DFT results

r²SCAN gives monoclinic AlNiZr2 (P21/m, #11) an energy above hull of 74 meV/atom, a cohesive energy of 5.35 eV/atom, a states at Fermi level of 0.70 per eV per atom, an unenhanced Sommerfeld coefficient of 6.56 mJ/(mol K²) and a density of 6.31 g/cm³.

r²SCAN gives orthorhombic Ga4Ir3Ru (Pmmm, #47) an energy above hull of 6 meV/atom, a cohesive energy of 5.34 eV/atom, a states at Fermi level of 0.18 per eV per atom, an unenhanced Sommerfeld coefficient of 3.28 mJ/(mol K²), a density of 14.49 g/cm³ and a formation energy with spin-orbit coupling of -0.445 eV/atom.